Computed values

orthorhombic AuIn4 [Ccce] | PBEsol | cell volume 484.5 Å³ | number of atoms in the cell 20
monoclinic VAl [Cm] | PBEsol | unit cell volume (Z = 6) 167.9 Å³
rhombohedral RbDyO2 [R-3m] | PBEsol | unit cell volume (hexagonal axes, 12 atoms) 201.2 Å³
monoclinic Li2USn3Se6 [C2/m] | r²SCAN+rVV10 | unit cell volume 608.4 Å³ | number of formula units Z 2
cubic TiAg2In [F-43m] | r²SCAN | unit cell volume 288.9 Å³ | number of formula units Z 4
Ti3Co2Cu [P4/mmm] | HSEsol | volume of the conventional unit cell 77.21 Å³ | number of atoms in the cell 6
cubic Mg2Hg2OF6 [Fd-3m] | r²SCAN | conventional cell volume 1096 Å³ | number of atoms in the cell 88
triclinic C10H20N6NiO8S2 [P-1] | r²SCAN+rVV10 | volume of the unit cell 415.0 Å³ | number of atoms in the cell 47
trigonal GaAl5PAs5 [P3m1] | SCAN | unit cell volume 269.2 Å³ | number of atoms in the cell 12
tetragonal RhPtAl2 [P4/mmm] | LDA | unit cell volume 53.87 Å³ | number of formula units Z 1
orthorhombic ScSn [Cmcm] | PET-OMAD-S (machine-learned potential) | unit cell volume 183.5 Å³ | number of atoms in the cell 8
C15H18Cl2S2 [C2/c] | r²SCAN+rVV10 | volume of the unit cell 1468 Å³ | number of atoms in the cell 148
orthorhombic Cr3OsO6F2 [P21212] | r²SCAN+rVV10 | unit-cell volume 243.6 Å³ | number of atoms in the cell 24
orthorhombic TiNb2Si6 [C222] | BEEF-vdW | cell volume V 260.3 Å³ | number of atoms in the cell 18 | volume per atom 14.46 Å³
monoclinic Sc5InN6 [C2/m] | r²SCAN | cell volume V (Z = 2) 278.1 Å³ | volume per atom 11.59 Å³
wurtzite ZnTe [P63mc] | PET-OMat-S (machine-learned potential) | volume of the unit cell (4 atoms) 118.3 Å³ | volume per atom 29.57 Å³
Ba2TlNbO6 [Fm-3m] | SCAN | cell volume 597.2 Å³ | number of atoms in the cell 40
Mg2NiPd3Al2 [I4mm] | r²SCAN | volume of the conventional unit cell 231.8 Å³ | number of formula units Z 2
orthorhombic ThCoGe2 [Cmcm] | r²SCAN | volume of the conventional unit cell 295.2 Å³ | number of atoms in the cell 16
hexagonal CaLaCu2 [P63/mmc] | r²SCAN | unit-cell volume 187.8 Å³ | number of atoms in the cell 8 | volume per atom 23.48 Å³
monoclinic InAl2AsSb2 [Cm] | PET-OMat-S (machine-learned potential) | unit cell volume (12 atoms) 356.2 Å³
trigonal Ta2CuCS2 [P3m1] | HSE06 | conventional cell volume 87.57 Å³ | number of atoms in the cell 6
trigonal Lu2InGaSe6 [P-3m1] | r²SCAN | volume of the unit cell 280.2 Å³ | number of formula units Z 1 | volume per atom 28.02 Å³
triclinic C16H24MnN6O10S4 [P-1] | r²SCAN+rVV10 | unit cell volume 598.4 Å³ | number of atoms in the cell 61 | volume per atom 9.810 Å³
Mg5S4Te [I4/m] | HSE06 | volume of the unit cell (20 atoms) 384.0 Å³
monoclinic Gd3Be4ScAl4O16 [Pm] | r²SCAN | unit cell volume (Z = 1) 290.6 Å³
trigonal V10Si6C [P-31m] | r²SCAN | unit cell volume (Z = 1) 209.6 Å³ | volume per atom 12.33 Å³
B2 CuBe | PBE | cell volume V 19.56 Å³ | number of formula units Z 1
MnFe2Ni3 [Pmmm] | PET-OMat-S (machine-learned potential) | cell volume 68.40 Å³ | number of atoms in the cell 6
ZrCuSi [P-6m2] | rev-vdW-DF2 | cell volume 47.63 Å³ | number of atoms in the cell 3
rhombohedral Zn5Sb [R32] | PBEsol | cell volume V (hexagonal axes, Z = 3) 333.7 Å³
tetragonal Cd4GeS5 [I4/mmm] | HSE06 | unit cell volume 403.6 Å³ | number of formula units Z 2 | volume per atom 20.18 Å³